Q: What does r2SCAN+U+rVV10 shifted to the HSE06 gap give for Mg2CrI6 [C2/m]?
A: The calculated absorption onset energy minus bandgap is 0.11 eV, the direct absorption edge (α = 10 μm⁻¹) is 4.12 eV, the direct absorption coefficient at 589 nm is 0.00 per μm and the limiting efficiency of a 0.5-micrometre-thick solar cell based on the direct absorption spectrum is 8.5 %.

Task: estimate the r2SCAN+rVV10 result for Ge2In2STe4 [P-3m1] (on the lattice of Sn2In2STe4) (remark: without LO-TO splitting).
Answer: top zone-centre optical mode 188 cm⁻¹

Task: estimate the r2SCAN+rVV10 result for amorphous silicon-carbon-nitrogen-hydrogen (13 at.% Si, 58 at.% C, 6 at.% N and 23 at.% H, 2.253 g/cc) (remark: a learned potential made the glass).
Answer: P 3.1 GPa

Task: estimate the r2SCAN+U result for Sr2Ni(BO3)2 [C2/m].
Answer: rate of change of the band gap with pressure 37.9 meV/GPa, calculated hydrostatic deformation potential of the gap (dE_g/dlnV) -4.08 eV, d ln M/d ln V 0.00 and bulk modulus of elasticity 108 GPa